Computed values

Q: What does r²SCAN give for AlB2-type holmium diboride?
A: The unit cell volume (Z = 1) is 35.57 Å³ and the volume per atom is 11.86 Å³.

Task: estimate the GGA-PBEsol result for MnCu2Pt2Pd4 (Imm2).
Answer: unit cell volume 249.5 Å³ and number of atoms in the cell 18

Q: What does HSE06+D3 give for LiYI4 (P2/m)?
A: The unit cell volume (Z = 1) is 229.9 Å³.

Q: What does r²SCAN+rVV10 give for NiCrSe4 (P2/m)?
A: The unit cell volume (6 atoms) is 116.0 Å³.

Q: What does GGA-PBEsol give for Sn2CGe (P3m1)?
A: The unit cell volume (8 atoms) is 173.8 Å³ and the volume per atom is 21.73 Å³.

Q: What does r²SCAN give for Rb2Ba2GaBi3 (Pm)?
A: The unit cell volume is 351.0 Å³ and the number of formula units Z is 1.

Q: What does GGA-PBEsol give for TaNb3 (Fm-3m)?
A: The unit cell volume is 280.6 Å³ and the number of formula units Z is 4.

Q: What does r²SCAN give for Cs4Pu3O11 (C2/m)?
A: The unit cell volume is 709.6 Å³ and the number of formula units Z is 2.

Task: estimate the r²SCAN+rVV10 result for Cr2(NH3)6(NH2)3I3 (P63/mmc).
Answer: unit cell volume 864.1 Å³ and number of formula units Z 2

Task: estimate the GGA-PBEsol result for HfRh2Fe (P4/mmm) (remark: not the ground state).
Answer: unit cell volume 58.44 Å³, number of atoms in the cell 4 and volume per atom 14.61 Å³

Q: What does r²SCAN+rVV10 give for Ba2HfTe2Se2 (Pnma)?
A: The unit cell volume is 999.3 Å³, the number of formula units Z is 4 and the volume per atom is 35.69 Å³.

Task: estimate the r²SCAN result for Mg2Hg4MnZnTe8 (I-42m).
Answer: unit cell volume 1075 Å³, number of formula units Z 2 and volume per atom 33.60 Å³